First-principles data

With DFT (LDA), we obtain for Ti8Ni [I4/mmm] (at 12 GPa) a N(E) within ~0.2 eV of EF of 1.618 states/eV per atom.

Calculations on NiGe3S2Te2 [No. 166] (at the lattice parameters of SnGe3S2Te2) with DFT-r2SCAN yield a N(E) within ~0.2 eV of EF of 0.212 states/eV per atom, a spin polarization around the Fermi energy of -93.79 % and a largest local spin magnetic moment μ_spin of 1.430 Bohr magnetons.

With OFR2, we obtain for ordered Si0.5Sn0.5 [No. 156] (ε_biax = +2.4% in the (10-10) plane, all other strains zero) a N(E) within ~0.2 eV of EF of 0.173 states/eV per atom.

Calculations on hafnium cobalt nickel silicide (HfCoNiSi3) [No. 160] (biaxial ε∥ = +1%, (0001) plane) with DFT (LDA) yield a N(E) within ~0.2 eV of EF of 0.371 states/eV per atom, a strain energy per atom of 2.227 meV atom⁻¹ and a mean in-plane normal stress in the tension-positive convention of 2.668 GPa.

Calculations on Y2CoMnCSi2 [No. 8] (ε = -3% along [001], all other strain components zero) with DFT-r2SCAN yield a N(E) within ~0.2 eV of EF of 0.380 states/eV per atom, a strain energy per atom of 10.49 meV atom⁻¹ and a σ (uniaxial, tension positive) of -7.539 GPa.

With SCAN, we obtain for the Mn-Au-Cu-Ga compound MnAu4CuGa2 [No. 123] (remark: not the ground state) a N(E) within ~0.2 eV of EF of 0.285 states/eV per atom, a spin polarization around the Fermi energy of -4.99 % and a largest local spin magnetic moment μ_spin of 4.043 Bohr magnetons.

With DFT-r2SCAN, we obtain for Cu2ZnSi2 [C2/m] (on the lattice of Ag2ZnSi2) a N(E) within ~0.2 eV of EF of 0.406 states/eV per atom.

With HISS, we obtain for Cu3Te2 [P-3m1] (on the lattice of Ag3Te2) a N(E) within ~0.2 eV of EF of 0.411 states/eV per atom.

With DFT-HSE06, we obtain for Sc2Pd2AgAu [Amm2] a N(E) within ~0.2 eV of EF of 0.481 states/eV per atom.

Calculations on the Co-Pd-Cu-Sn compound CoPd2CuSn4 [No. 156] (at the lattice parameters of CoAu2CuSn4) with HISS yield a N(E) within ~0.2 eV of EF of 0.427 states/eV per atom.

Calculations on the (001) surface of Ba2LaO3 [Immm] (11.5 Å film) with DFT-PBEsol yield a N(E) within ~0.2 eV of EF of 0.335 states/eV per atom.

Calculations on the Pd-Cu-Ni compound PdCu4Ni2 [No. 2] with DFT-HSE06 yield a N(E) within ~0.2 eV of EF of 0.372 states/eV per atom.

With r2SCAN+rVV10, we obtain for platinum aluminum silicide (PtAlSi) [No. 216] a N(E) within ~0.2 eV of EF of 0.301 states/eV per atom, a mean Fermi speed of 9.937 10⁵ m/s, an intraband plasma frequency ωp (isotropic average) of 7.295 eV and a directionally averaged resistivity–mean free path product of 10.19 10⁻¹⁶ Ω m².

With vdW-DF2, we obtain for the Pd-Au-Ga compound Pd3Au2Ga2 [No. 12] (ε = -3% along [001], all other strain components zero) a N(E) within ~0.2 eV of EF of 0.334 states/eV per atom.

Calculations on the Pd-Au-Zn compound Pd2AuZn [No. 225] with DFT-HSE06 yield a N(E) within ~0.2 eV of EF of 0.168 states/eV per atom and a mean Fermi speed of 10.53 10⁵ m/s.

Calculations on TaNb [Fd-3m] with TM yield a N(E) within ~0.2 eV of EF of 1.393 states/eV per atom and a mean Fermi speed of 5.439 10⁵ m/s.

Calculations on yttrium scandium selenide (YScSe) [No. 129] (at the lattice parameters of YScTe) with HSE03 yield a N(E) within ~0.2 eV of EF of 0.728 states/eV per atom.

With DFT (LDA), we obtain for Ti2Ir2Zn [P4/mbm] (on the lattice of Hf2Ir2Zn) a N(E) within ~0.2 eV of EF of 0.819 states/eV per atom.

Calculations on the Sr-La-Cu compound SrLaCu [No. 63] with DFT-HSE06 yield a N(E) within ~0.2 eV of EF of 0.861 states/eV per atom.

With r2SCAN+rVV10, we obtain for vanadium nickel sulfide (VNi2S6) [No. 12] a N(E) within ~0.2 eV of EF of 0.409 states/eV per atom, a spin polarization around the Fermi energy of 75.08 % and a largest local spin magnetic moment μ_spin of 1.139 Bohr magnetons.

Calculations on the Nb-Mn-Fe compound NbMnFe [No. 74] ([100] axis strained uniaxially by +2%) with DFT-PBEsol yield a N(E) within ~0.2 eV of EF of 1.307 states/eV per atom, a strain energy per atom of 4.492 meV atom⁻¹ and a σ (uniaxial, tension positive) of 5.850 GPa.

Calculations on TaN2F4 [No. 2] ([001] axis strained uniaxially by -3%) with rVV10 yield a N(E) within ~0.2 eV of EF of 0.684 states/eV per atom, a strain energy per atom of 0.640 meV atom⁻¹ and a σ (uniaxial, tension positive) of -0.434 GPa.

With DFT-PBEsol, we obtain for Ti2ZnN MAX phase a N(E) within ~0.2 eV of EF of 0.532 states/eV per atom.

With WC, we obtain for Y2AgAl7 [P-4m2] a N(E) within ~0.2 eV of EF of 0.385 states/eV per atom.

With DFT-r2SCAN, we obtain for lanthanum gold cadmium germanide (LaAuCdGe2) [No. 119] a N(E) within ~0.2 eV of EF of 0.461 states/eV per atom, an intraband plasma frequency ωp (isotropic average) of 4.521 eV, a bare in-plane plasma frequency ωp,ab of 3.739 eV, a ħω_p,c of 5.777 eV, a directionally averaged resistivity–mean free path product of 15.42 10⁻¹⁶ Ω m² and a product of resistivity and electron mean free path in the ab plane of 23.27 10⁻¹⁶ Ω m².

With DFT-r2SCAN, we obtain for ordered YAs0.5Sb0.5 [No. 156] a N(E) within ~0.2 eV of EF of 0.136 states/eV per atom.

Calculations on VW2CN2 [No. 38] with BLYP yield a N(E) within ~0.2 eV of EF of 0.358 states/eV per atom.

Calculations on the Mo-Zr-Cr-Ru compound MoZrCrRu [No. 99] with DFT-HSE06 yield a N(E) within ~0.2 eV of EF of 0.336 states/eV per atom and a mean Fermi speed of 4.359 10⁵ m/s.

Calculations on SrZnInGe2 [Imm2] with N12 yield a N(E) within ~0.2 eV of EF of 0.336 states/eV per atom.

With DFT (LDA), we obtain for Hf2Ta2CN3 [No. 65] a N(E) within ~0.2 eV of EF of 0.314 states/eV per atom.

With DFT-r2SCAN, we obtain for yttrium manganese carbide (YMnC) [No. 131] (remark: not the ground state) a N(E) within ~0.2 eV of EF of 0.463 states/eV per atom, a spin polarization around the Fermi energy of -27.58 %, a Voigt–Reuss–Hill shear modulus of 71.06 GPa, a Young's modulus (Voigt–Reuss–Hill average) of 175.6 GPa, an elastic tensor component C11 of 264.4 GPa and an elastic tensor component C12 of 47.92 GPa.

With MS-PBEl, we obtain for ordered Sn0.875Si0.125 [No. 160] (biaxial ε∥ = -0.75%, (11-20) plane) a N(E) within ~0.2 eV of EF of 0.054 states/eV per atom.